Computed values

| Formula | Space group | Method | Result |
|---|---|---|---|
| MnFe5Se6 | P-3m1 | LDA | cell volume (Z = 1) 163.1 Å³ |
| Pb2Si | Fm-3m, cubic | TM | unit cell volume (12 atoms) 340.2 Å³ |